NH4PCl4 (space group P-1) | r2SCAN+D4 | unit-cell volume: 337.2 Å³ | number of atoms in the cell: 20 | volume per atom: 16.86 Å³